DFT results

Within r2SCAN with HSE06 band edges, a fluorine-on-oxygen substitution in hexagonal B1 O9 Tb3 W1 (space group P6_3, hexagonal) (Wyckoff position 6c at (0.2, 0.73, 0.67), growth conditions giving the defect its lowest formation energy) (remark: further charges may be stable) is found to have a formation energy with the Fermi level at midgap of -0.64 eV.
monoclinic Al3 Er2 Si2 (space group C2/m, monoclinic) was studied in r2SCAN meta-GGA, where its shear modulus equals 73.5 GPa, its Young modulus equals 176 GPa, its Poisson ratio (ν) equals 0.20, its density ρ equals 6.05 g cm⁻³, its modulus of hydrostatic compression equals 95.9 GPa and its A_U equals 0.20.
tetragonal Cd2 Ge2 Sr1 (space group I4/mmm, tetragonal) was studied in r2SCAN meta-GGA, where its lightness in the CIE L*a*b* color space equals 77, its a* equals -1, its b* (CIELAB color) equals -1 and its C* (CIELAB color) equals 1.
the Ga2Te5(101) (I4/m)/GaSe(0001) (P6_3/mmc) interface was studied in r2SCAN+rVV10, where its work of separation equals 0.18 J/m^2, its shortest film–substrate distance equals 3.50 angstrom and its interfacial dipole equals 0.08 eV.